First-principles data

formula	space group	system	theory	remark	enthalpy of formation [eV/atom]
Pt3Ge5	C2/m	-	r²SCAN	-	-0.34
Gd3V2N6	I4/mmm	-	r²SCAN	-	-1.53
MgMnCu4Al2	P4/mmm	-	r²SCAN	-	-0.20
CdHgZn2Te4	P-4m2	-	r2SCAN+D4	doubtful: it includes the strain energy of another functional's geometry	-0.44
LiBa4Ga5Se12	P-421c	-	rev-vdW-DF2	-	-1.24
NiAgIn4	P4/mbm	(2,2) superlattice	r²SCAN	-	-0.07
IrNiCuAl	Pmmm	-	HSE	doubtful: it includes the strain energy of another functional's geometry	-0.42
Ni6MnBi	Fm-3m	1 + 1 superlattice	optPBE-vdW	doubtful: it includes the strain energy of another functional's geometry	0.11
YTiO3Br	C2/m	-	r²SCAN	-	-3.28
Al3H4F5	C2/c	-	r²SCAN	-	-2.14
Ba2Cu4InGe3	P-4m2	-	r²SCAN	-	-0.29
Ti4In3	I4/mmm	-	r²SCAN	-	-0.24
La5Mg4Ga	P4/mmm	-	r²SCAN	-	-0.22
MnFe5Ge3	P-31m	-	r²SCAN	-	0.01
In2B5N4As3	Cm	-	HSE	-	-0.02
DyCoSn	Pnma	-	r²SCAN	-	-0.51